Computed values

DFT-r2SCAN run on anti-ThCr2Si2-type La2BiO2 finished: width of the clear window above the lowest plasmon = 0.62 eV, width of the hyperbolic range of photon energy = 1.66 eV, chroma C* = 29, lightness L* = 45.1, redness a* = 27, yellowness b* = -11
DFT-r2SCAN run on calcium yttrium carbide (Ca2YC6) in Immm, #71 finished: width of the clear window above the lowest plasmon = 1.23 eV, width of the hyperbolic range of photon energy = 0.03 eV, chroma C* = 49, lightness L* = 27, redness a* = 49, yellowness b* = -3
DFT-r2SCAN run on yttrium zirconium nitride (Y3Zr2N4) in P-3m1, #164 finished: width of the clear window above the lowest plasmon = 0.00 eV, width of the hyperbolic range of photon energy = 0.00 eV, chroma C* = 33, lightness L* = 83, redness a* = -10, yellowness b* = 32